Calculated properties

Within DFT-PBEsol, Ac4N2O2BrCl in C222 (remark: doubtful) is found to have a hole effective mass m_h* harmonically averaged over directions of 1.354 m0.

Within r2SCAN+U+rVV10, LiZrVO4 in Imma, No. 74 is found to have an E_f of -3.0 eV/atom.

TaV3CN3 in P4mm was studied in DFT-PBEsol, where its lowest zone-centre optic mode frequency (negative when imaginary) equals 87.39 1/cm.

KNiAsO4 in R-3, No. 148 (for T = 300 K) was studied in r2SCAN+U, where its lattice thermal conductivity κ_L of an individual 100 nm crystallite along the a axis equals 3.7 W/mK, its lattice thermal conductivity κ_L of an individual 100 nm crystallite along the b axis equals 3.7 W/mK and its κ_L ∥ c (within one 100 nm grain) equals 1.6 W/mK.

HfTa3C4 in Pm-3m, No. 221 was studied in DFT (r2SCAN), where its total magnetic moment per atom equals 0.0 μ_B/atom.

Cl at the O position (Cl_O) in β-K2SO4-type barium orthosilicate (4c position, (x, y, z) = (0.19, 0.25, 0.43)) was studied in r2SCAN with HSE06 band edges (remark: further charges may be stable), where its ZPL (h⁺ capture at q = -1) equals 4.94 eV, its relaxation energy E_rel (hole capture, initial charge -1) equals 1.31 eV, its mean phonon energy ħω for hole capture at q = -1 equals 69 meV, its S (Huang–Rhys, lower bound) for h⁺ capture at q = -1 equals 19.1, its classical barrier for nonradiative hole capture in charge state -1 equals 2.50 eV and its peak emission energy E_em for hole capture at charge -1 (if radiative) equals 3.63 eV.

Cu2Cr3TaS8 in R-3m, No. 166 was studied in DFT (r2SCAN) (remark: not the ground state), where its lattice parameter a equals 7.085 Å, its length of lattice vector c equals 16.98 Å, its calculated density equals 4.862 g/cm^3 and its ⟨d_NN⟩ equals 2.304 Å.

Within DFT (r2SCAN), Ca2Ni2Rh in Immm, No. 71 is found to have an elastic stiffness constant C44 of 28.7 GPa, an elastic stiffness constant C55 of 21.1 GPa and an elastic stiffness constant C66 of 49.8 GPa.

Within r2SCAN with HSE06's shift, glassy Ge–Sb–Te–S (33 at.% Ge, 17 at.% Sb, 22 at.% Te and 28 at.% S) (remark: a learned potential made the glass) is found to have a refractive index n at λ = 1550 nm of 3.993.

monoclinic gallium(III) sulfide in Cc, No. 9 was studied in HSEsol, where its total magnetic moment per atom equals 0.0 μ_B/atom.

Within DFT (r2SCAN), a (101) slab of LiAs3O8 in P21/c, No. 14 is found to have a surface energy σ of 0.8 J/m2.

Within DFT (r2SCAN), Zr2Ir5AlB2 in P4/mbm, No. 127 is found to have a bulk modulus B of 260 GPa.

Ba2AlTe3O12 in R-3m, No. 166 was studied in DFT (r2SCAN), where its hyperbolic window width equals 0.00 eV and its average interband contribution to Im(ε) in the 800–2500 nm range equals 0.73.

Within DFT (r2SCAN), Cu2GaAlO4 in P-3m1 is found to have an average second-order on-site IFC of Cu atoms of 170 N/m, an average second-order on-site IFC of Ga atoms of 315 N/m, an average second-order on-site IFC of Al atoms of 296 N/m and an average second-order on-site IFC of O atoms of 272 N/m.

La4Te2S3 in Cmce, No. 64 was studied in hybrid DFT (HSE06), where its computed fundamental gap including spin–orbit effects equals 0.00 eV.

Experimentally, SnI2 (C2/m) has a density of 5.285 g/cm³. SnI2 in R-3m was studied in r2SCAN+rVV10, where its calculated density equals 5.021 g/cm^3, its ⟨d_NN⟩ equals 3.188 Å, its lattice parameter a equals 4.479 Å, its length of lattice vector c equals 21.28 Å and its average Sn-site bond length (6 nearest neighbors) equals 3.188 Å.

Sc6Al2O in Fm-3m was studied in DFT (r2SCAN), where its phonon cut-off frequency ν_max equals 427 1/cm, its average phonon frequency ⟨ω⟩ equals 210 1/cm, its first-moment Debye temperature equals 403 K, its largest phonon band gap equals 101 1/cm, its ZPVE equals 39.1 meV/atom and its specific heat capacity at constant volume c_V (T = 298 K) equals 0.601 J/g·K.

Within r2SCAN+rVV10, Cu2GaAlTe4 in I-4, No. 82 is found to have a shear modulus of 27.6 GPa, an elastic modulus of 71.6 GPa, a Poisson's ratio of 0.30, a calculated density of 5.65 g/cm^3, a bulk modulus of 58.2 GPa and an A^U of 0.70.

Within hybrid DFT (HSE06), Mn at the Zr position (Mn_Zr) in La2Zr2O7 (lanthanum zirconate) in C2/m, No. 12 is found to have a trap level E_t − E_v (-/2-) of 3.33 eV and a trap depth E_c − E_t (-/2-) of 2.31 eV.

LaY2Fe in Pnma was studied in DFT (r2SCAN), where its nearest-neighbour La–Fe distance equals 2.40 Å and its nearest-neighbour Y–Fe distance equals 2.89 Å.

Conduction electrons in P2TeSe6 in R3, No. 146 was studied in HSE06 + SOC, where its absolute Seebeck coefficient S(T = 300 K) at doping level N = 1e+18 cm⁻³ equals -594 μV K⁻¹, its absolute Seebeck coefficient S(T = 300 K) at doping level N = 1e+19 cm⁻³ equals -397 μV K⁻¹, its absolute Seebeck coefficient S(T = 300 K) at doping level N = 1e+20 cm⁻³ equals -209 μV K⁻¹ and its absolute Seebeck coefficient S(T = 300 K) at doping level N = 1e+21 cm⁻³ equals -58 μV K⁻¹.

Within DFT (r2SCAN), PdAg8Au3 in P2/m, No. 10 is found to have a Fermi-level density of states of 0.25 per eV per atom.

ZnInGa5 in P4/mmm, No. 123 was studied in DFT (r2SCAN), where its Zn 3d PDOS at E_F (states/eV/Zn atom) equals 0.014, its In 5s PDOS at E_F (states/eV/In atom) equals 0.12, its In 5p PDOS at E_F (states/eV/In atom) equals 0.25, its Ga 4s PDOS at E_F (states/eV/Ga atom) equals 0.11 and its Ga 4p PDOS at E_F (states/eV/Ga atom) equals 0.26.

Within r2SCAN+U, CaCr(CO3)2 in P-1, No. 2 is found to have a convex hull distance ΔE_hull of 74 meV/atom and a calculated density of 3.14 g/cm^3.

MgMo3S4 in P-1, No. 2 was studied in DFT (r2SCAN), where its highest polar longitudinal optical phonon frequency equals 446 1/cm.

Bi2WO6 in Pca21 was studied in r2SCANh, where its total magnetic moment per atom equals 0.0 μ_B/atom.

SnCSi3 in Cm was studied in hybrid DFT (HSE06), where its computed E_gap equals 0.0 eV.

F-43m CuBr(110) on P-4m2 InGaAs2(112) [zincblende (110)] was studied in r2SCAN+rVV10, where its work of separation W_sep equals 0.83 J/m2, its minimum atom–atom separation across the interface equals 2.30 Å and its interface dipole equals 0.10 eV.

PdAs2O6 (palladium metaarsenate) in P-31m, No. 162 was studied in DFT (r2SCAN), where its dω/dP of the highest-frequency phonon equals 4.2 cm-1/GPa, its mode Grüneisen parameter of the highest-frequency phonon equals 0.87, its lowest mode Grüneisen constant from 50 cm-1 upwards equals 0.31 and its B_0 equals 154 GPa.

Within r2SCAN+rVV10, ErGa in Cmcm, No. 63 is found to have a shear modulus of 52 GPa and an elastic modulus of 128 GPa.

Within hybrid DFT (HSE06), Sb on Si's site next to Zn on Si's site in diamond cubic Si in Fd-3m is found to have a binding energy E_b for p-type limit, E_F = E_v (positive if bound) of 0.56 eV, a binding energy E_b for E_F = E_v + E_g/2 (positive if bound) of 1.15 eV, a binding energy E_b for n-type limit, E_F = E_c (positive if bound) of 1.20 eV and a binding energy E_b for neutral pair from neutral constituents (positive if bound) of 1.70 eV.

A (110) slab of Cu2Al2TeSe3 in C2, No. 5 (Cu termination above Se and, on the other side, Se termination above Al) was studied in DFT (r2SCAN), where its average surface energy equals 0.47 J/m2 and its isotropic part of the mean tensile surface stress equals -0.3 N/m.